Within r²SCAN shifted to the HSE06 gap, monoclinic CuVO3 (space group Cm) is found to have a calculated absorption threshold measured from the band-gap energy of 0.20 eV, an E_onset (direct absorption, α = 10/μm) of 2.17 eV, a coefficient of direct absorption for 589 nm light of 0.00 per μm and a photovoltaic efficiency limit of a 0.5 μm film from direct optical transitions of 17.4 %.
ErPdP (space group Pnma) was studied in r²SCAN with spin–orbit coupling (remark: The undoped crystal's own electrons and holes change the coefficient by 10 μV/K or more up to 10¹⁹ per cm³ at 300 K, up to 10²⁰ at 600 K and up to 10²⁰ at 900 K, and the second set's often at heavier doping and lower temperature too. Those values, of which some even have their sign reversed, hang on the overlap, and on giving electrons and holes the same relaxation time. r2SCAN can close a real gap. In the DFT code and without spin-orbit coupling, HSE06 gives these bands no gap), where its undoped Seebeck coefficient at 300 K in the density-of-states scattering model equals 26 uV/K, its undoped Seebeck coefficient at 600 K in the density-of-states scattering model equals 47 uV/K and its undoped Seebeck coefficient at 900 K in the density-of-states scattering model equals 53 uV/K.
Ta2MoTe6 (space group C2/m) was studied in r²SCAN+rVV10, where its modulus of rigidity (G) equals 22.3 GPa, its Young's modulus equals 55.8 GPa, its Poisson ratio equals 0.25, its mass density equals 8.36 g cm⁻³, its modulus of hydrostatic compression equals 32.2 GPa and its universal anisotropy index A^U equals 2.5.
Within r²SCAN+U, Mn2Ga4O9 (space group C2/c) is found to have an energy separation to the next valence band of the same spin of 0.01 eV.
Within DFT-LDA, cubic HfCo4Zn (space group F-43m) (remark: doubtful) is found to have a net spin moment of 0.4 μB per atom.
AlInP2(112) [zincblende (110)] on top of aluminum arsenide (110) was studied in r²SCAN+rVV10 with HSE06 band edges (remark: not checked against measurements), where its valence-band offset (AlInP2 minus AlAs) equals -0.09 eV and its conduction-band offset (AlInP2 minus AlAs) equals 0.12 eV.
NdSb5O12 (space group R-3m) was studied in r²SCAN, where its average volume per atom equals 14 A^3/atom.
The (100) face of alpha-P3N5 (space group C2/c) (top layer PN2, then PN, PN2 and N) was studied in r²SCAN, where its depth of empty surface states below the conduction band minimum equals 0.77 eV and its scalar surface stress ½ Tr f (positive if tensile) equals 1.0 N/m.
Within r²SCAN, ScTi2Rh3 (space group P4/mmm) is found to have an elastic constant C11 of 256 GPa, an elastic constant C12 of 119 GPa, an elastic constant C13 of 138 GPa, an elastic constant C33 of 207 GPa, an elastic constant C44 of 56.5 GPa and an elastic constant C66 of 49.7 GPa.
Within r²SCAN+U+rVV10, RbTlCuCl5 (space group C2/c) is found to have a ΔH_f of -1.2 eV atom⁻¹.
Within r²SCAN, the (51-1) face of eta2-CuAl (space group C2/m) (top layer CuAl2, then Cu3Al) is found to have a work function Φ of 4.7 eV.
Within RPBE, the (010) surface of Ti3CO2 (space group Fddd) is found to have a DFT-RPBE adsorption energy E_ad of molecularly adsorbed N2 of -0.41 eV.
SiGeCl4 (space group Pmn21) was studied in r²SCAN, where its calculated lowest direct bandgap equals 2.256 eV.
Ca 2p core-level photoemission in orthorhombic Ca4Ti3O10 (space group Pbca) (reference: calcium, in space group 225) was studied in r²SCAN, where its binding energy relative to the valence band maximum equals 343.79 eV, its core-level shift equals -2.41 eV, its initial-state term of the binding energy shift ΔE_B equals -4.75 eV and its final-state screening contribution to the chemical shift equals 2.34 eV.
Within a dielectric-dependent hybrid with spin–orbit coupling, the β-Ga2O3/β-Al0.5In0.25Ga1.25O3 heterojunction on β-Al0.5In0.25Ga1.25O3(001) is found to have a conduction-band offset (β-Al0.5In0.25Ga1.25O3 minus β-Ga2O3) of 0.203 eV, a calculated E_g(β-Ga2O3) of 4.972 eV and a calculated E_g(β-Al0.5In0.25Ga1.25O3) of 5.105 eV.
monoclinic Ti3Cu2Ga4 (space group C2/m) was studied in r²SCAN, where its absorption cross section per unit volume of a small sphere in water from 400 to 700 nm equals 13 μm²/μm³ and its absorption cross section per unit volume of a small sphere in water from 700 to 1350 nm equals 5.4 μm²/μm³.